Computed values

DFT (r2SCAN) run on SmCoGe2 [Cmcm] finished: L* value = 69, color coordinate a* = 1, CIELAB b* (+ yellow, − blue) = -1, C* (CIELAB color) = 2
DFT (r2SCAN) run on V5W11 [P4/mmm] finished: L* value = 79, color coordinate a* = 2, CIELAB b* (+ yellow, − blue) = 1, C* (CIELAB color) = 2
DFT (r2SCAN) run on YTi2Pt2 [I4/mmm] finished: L* value = 76, color coordinate a* = -1, CIELAB b* (+ yellow, − blue) = 6, C* (CIELAB color) = 6
DFT (r2SCAN) run on Y2ScZnO [P4/mmm] finished: L* value = 79, color coordinate a* = -4, CIELAB b* (+ yellow, − blue) = 3, C* (CIELAB color) = 6
DFT (r2SCAN) run on LaCuAsP [I4/mmm] finished: L* value = 70, color coordinate a* = 4, CIELAB b* (+ yellow, − blue) = -3, C* (CIELAB color) = 5
r2SCAN+rVV10 run on Sn2TeS [R-3m] finished: L* value = 86, color coordinate a* = 1, CIELAB b* (+ yellow, − blue) = 2, C* (CIELAB color) = 2
DFT (r2SCAN) run on Y8As3Se5 [R-3m] finished: L* value = 39, color coordinate a* = 4, CIELAB b* (+ yellow, − blue) = -21, C* (CIELAB color) = 22
DFT (r2SCAN) run on La2Rh3ZnSi4 [P-4m2] finished: L* value = 75, color coordinate a* = -1, CIELAB b* (+ yellow, − blue) = 8, C* (CIELAB color) = 8
r2SCAN+rVV10 run on Y6AsTe2Se3 [C2/m] finished: L* value = 55, color coordinate a* = 17, CIELAB b* (+ yellow, − blue) = 12, C* (CIELAB color) = 21
DFT (r2SCAN) run on CaPdSn [P-62m] finished: L* value = 79, color coordinate a* = -3, CIELAB b* (+ yellow, − blue) = 6, C* (CIELAB color) = 7
DFT (r2SCAN) run on Ca3ScPt4 [P4/mmm] finished: L* value = 86, color coordinate a* = 0.00, CIELAB b* (+ yellow, − blue) = 13, C* (CIELAB color) = 13
DFT (r2SCAN) run on Ca2Ni3CuP4 [P-4m2] finished: L* value = 72, color coordinate a* = 7, CIELAB b* (+ yellow, − blue) = 22, C* (CIELAB color) = 23
DFT (r2SCAN) run on Sr2PtAu3Ga4 [P-4m2] finished: L* value = 87, color coordinate a* = -2, CIELAB b* (+ yellow, − blue) = 6, C* (CIELAB color) = 7
r2SCAN+rVV10 run on LaBi3 [I4/mmm] finished: L* value = 82, color coordinate a* = 3, CIELAB b* (+ yellow, − blue) = 2, C* (CIELAB color) = 4
DFT (r2SCAN) run on Zr2Ni3Ge [P63/mmc] finished: L* value = 80, color coordinate a* = 0.00, CIELAB b* (+ yellow, − blue) = 3, C* (CIELAB color) = 3
DFT (r2SCAN) run on Sr2Al7Ge [P4mm] finished: L* value = 82, color coordinate a* = -1, CIELAB b* (+ yellow, − blue) = 0.00, C* (CIELAB color) = 1
DFT (r2SCAN) run on ScNi2RuB [P4/mmm] finished: L* value = 80, color coordinate a* = 0.00, CIELAB b* (+ yellow, − blue) = 6, C* (CIELAB color) = 6
DFT (r2SCAN) run on ScZrCS [P-6m2] finished: L* value = 71, color coordinate a* = -3, CIELAB b* (+ yellow, − blue) = -4, C* (CIELAB color) = 5
DFT (r2SCAN) run on Y3Cu2Ga3 [Cmcm] finished: L* value = 75, color coordinate a* = 1, CIELAB b* (+ yellow, − blue) = 10, C* (CIELAB color) = 10
DFT (r2SCAN) run on CaMgIn3 [I-4m2] finished: L* value = 82, color coordinate a* = 2, CIELAB b* (+ yellow, − blue) = -3, C* (CIELAB color) = 3
DFT (r2SCAN) run on SrCuAgAs2 [P4/nmm] finished: L* value = 64, color coordinate a* = -6, CIELAB b* (+ yellow, − blue) = -9, C* (CIELAB color) = 11
DFT (r2SCAN) run on La2Ni4InGa [P-3m1] finished: L* value = 79, color coordinate a* = -1, CIELAB b* (+ yellow, − blue) = 8, C* (CIELAB color) = 8
DFT (r2SCAN) run on Sr2Mg2Al15 [R-3m] finished: L* value = 91, color coordinate a* = 0.00, CIELAB b* (+ yellow, − blue) = -1, C* (CIELAB color) = 1
DFT (r2SCAN) run on Ti6Pd7Al16 [Fm-3m] finished: L* value = 79, color coordinate a* = 0.00, CIELAB b* (+ yellow, − blue) = 6, C* (CIELAB color) = 6
DFT (r2SCAN) run on Mg2TiNbN4 [P2/m] finished: L* value = 60, color coordinate a* = -3, CIELAB b* (+ yellow, − blue) = -12, C* (CIELAB color) = 12
DFT (r2SCAN) run on Y6Pd2Ga [Immm] finished: L* value = 78, color coordinate a* = -2, CIELAB b* (+ yellow, − blue) = 3, C* (CIELAB color) = 4
DFT (r2SCAN) run on BaPd4In6 [P-6m2] finished: L* value = 85, color coordinate a* = 0.00, CIELAB b* (+ yellow, − blue) = 12, C* (CIELAB color) = 12
DFT (r2SCAN) run on RuPt [P4/nmm] finished: L* value = 91, color coordinate a* = 0.00, CIELAB b* (+ yellow, − blue) = 3, C* (CIELAB color) = 3
DFT (r2SCAN) run on ZrFe2SiP [I4mm] finished: L* value = 70, color coordinate a* = 2, CIELAB b* (+ yellow, − blue) = 2, C* (CIELAB color) = 3
DFT (r2SCAN) run on Sc3AgZn8 [R3m] finished: L* value = 81, color coordinate a* = 4, CIELAB b* (+ yellow, − blue) = 6, C* (CIELAB color) = 7
DFT (r2SCAN) run on NbVFe4 [F-43m] finished: L* value = 81, color coordinate a* = 0.00, CIELAB b* (+ yellow, − blue) = 3, C* (CIELAB color) = 3
DFT (r2SCAN) run on Er3Cu4Ge4 [Immm] finished: L* value = 73, color coordinate a* = 4, CIELAB b* (+ yellow, − blue) = -1, C* (CIELAB color) = 4